Calculated properties

According to r2SCAN+rVV10, Cl2I4NbRb2 in C2/m, #12 has an E_above_hull of 9 meV per atom, a cohesive energy (E_coh) of 3.27 eV/atom, a crystal density of 4.33 g/cc and a SOC-corrected formation energy of -1.386 eV/atom.
At the r2SCAN+U level, CrLa3Mn3O12Sr in R3, #146 shows an E_above_hull of 9 meV per atom and a crystal density of 6.46 g/cc.
According to DFT (r2SCAN), Y2SiO4(CO3) in P-1 has an E_above_hull of 0.0 meV per atom, a cohesive energy (E_coh) of 6.79 eV/atom and a crystal density of 4.36 g/cc. In the lab, it shows a density of 4.47 g/cm³ (iimoriite).
According to r2SCAN+rVV10, ClCoS in Pmmn, #59 has an E_above_hull of 83 meV per atom, a cohesive energy (E_coh) of 3.83 eV/atom and a crystal density of 3.97 g/cc.
At the DFT (r2SCAN) level, Ca3IrO6 in R-3 shows an E_above_hull of 0.0 meV per atom, a cohesive energy (E_coh) of 5.41 eV/atom, a crystal density of 4.91 g/cc and a SOC-corrected formation energy of -2.373 eV/atom.
According to r2SCAN+rVV10, S3Y2 in C2/m, #12 has an E_above_hull of 35 meV per atom, a cohesive energy (E_coh) of 5.98 eV/atom and a crystal density of 3.56 g/cc. Measurements on S3Y2 (P21/m) find a cohesive energy of 5.91 eV per atom (heats of formation). Measurements on S3Y2 (δ, P21/m) find a density of 3.87 g/cm³.
At the r2SCAN+rVV10 level, K2Na2STe in P4mm, #99 shows an E_above_hull of 36 meV per atom, a cohesive energy (E_coh) of 2.84 eV/atom, a crystal density of 2.64 g/cc and a SOC-corrected formation energy of -1.219 eV/atom.
According to DFT (r2SCAN), HfLi3Se8Y3 in R-3m, #166 has an E_above_hull of 3 meV per atom, a cohesive energy (E_coh) of 4.79 eV/atom, a crystal density of 5.02 g/cc and a SOC-corrected formation energy of -1.876 eV/atom.